Within DFT-r2SCAN, Pd2SbTe3 [P-3] is found to have a N(E) within ~0.4 eV of EF of 0.445 states/eV per atom.

Within DFT-r2SCAN, PdAl2 [Fm-3m] is found to have a mean imaginary part of the interband dielectric function from 800 to 2500 nm of 15.

Within r2SCAN+U, nickel(II) metaphosphate [C2/c] (temperature: 300 K) is found to have an intragrain lattice thermal conductivity along a for a grain size of 100 nm of 4.4 W/(m K), a κL along b in a single 100 nm grain of 3.9 W/(m K) and a lattice thermal conductivity along the c axis within a single 100 nm grain of 9.9 W/(m K).

Cu5Ge2 [Cmcm] was studied in DFT-r2SCAN, where its absorption cross section per unit volume of a small sphere in water from 400 to 700 nm equals 21 μm²/μm³ and its absorption cross section per unit volume of a small sphere in water from 700 to 1350 nm equals 1.6 μm²/μm³.

Within DFT-r2SCAN, CdTl3K3F8 [R-3m] is found to have a ΔHf of -2.40 eV/atom.

SrIrB [Cmce] was studied in DFT-r2SCAN, where its ρ equals 8.16 g cm⁻³.

Within DFT-PBEsol, MgBePo2 [P-4m2] is found to have an average volume per atom of 30.2 Å^3/atom.

Within r2SCAN+rVV10, Cd2Ba3Li2As4 [P-3m1] is found to have an average atomic basin volume of lithium from Bader analysis of 4.1 Å3, an average atomic basin volume of barium from Bader analysis of 28.6 Å3, an average atomic basin volume of cadmium from Bader analysis of 22.8 Å3 and an average atomic basin volume of arsenic from Bader analysis of 39.4 Å3.

Within DFT-HSE06, AgMgCsS2 [Cmme] ((010)-plane biaxial strain: -1.5%) is found to have a wavenumber of the lowest-lying optical phonon at the Brillouin zone centre (negative if imaginary) of 28.29 cm^-1.

Y2Sc3Ru2 [C2/m] was studied in DFT-r2SCAN, where its N_4d(EF) of Y in states/(eV·Y atom) equals 0.92, its N_3d(EF) of Sc in states/(eV·Sc atom) equals 0.99 and its N_4d(EF) of Ru in states/(eV·Ru atom) equals 0.32.

Within SCAN, molybdenum boron carbide [Cmcm] is found to have a shear modulus (isotropic average) of 194 GPa, an E_iso of 490 GPa, a polycrystalline Poisson's ratio ν of 0.260, an elastic stiffness coefficient c11 of 566 GPa, an elastic stiffness coefficient c12 of 219 GPa and an elastic stiffness coefficient c13 of 223 GPa. When it is measured, the Young's modulus is 460 GPa (orthorhombic).

Within r2SCAN+rVV10 and r2SCAN, InZn2AgTe4 [I-42m] is found to have an elastic constant C11 of 63.5 GPa, an elastic constant C12 of 40.4 GPa, an elastic constant C13 of 41.2 GPa, an elastic constant C33 of 64.7 GPa, an elastic constant C44 of 25.0 GPa and an elastic constant C66 of 25.3 GPa.

OsRbCl6 [R-3m] was studied in r2SCAN+rVV10, where its energy above hull (E_hull) equals 24 meV atom⁻¹, its energy of cohesion equals 3.31 eV/atom, its ρ equals 3.79 g cm⁻³ and its formation energy with SOC equals -1.150 eV/atom.

Within DFT-r2SCAN, Ni5Ti3 [Ibam] is found to have a Ti 3d orbital occupancy per atom of 3.0, a DOS-weighted average of E − EF over occupied Ti 3d states of -2.41 eV, a Ni 3d orbital occupancy per atom of 8.8 and a DOS-weighted average of E − EF over occupied Ni 3d states of -2.31 eV.

Within DFT-r2SCAN, a (0 1 0)-oriented surface of samarium oxide fluoride [Pnma] (3.7-Å-thick slab) is found to have a conduction band minimum below the vacuum level of 4.65 eV.

BSBr [Pca2_1] was studied in HSE06+D3, where its calculated bandgap energy equals 4.09 eV.